Simulation summary

Formula	Theory	Minimum interfacial distance [angstrom]	Interfacial dipole [eV]
lanthanum bismuthide (100) grown on calcium metaborate (101)	r2SCAN+rVV10	2.38	0.271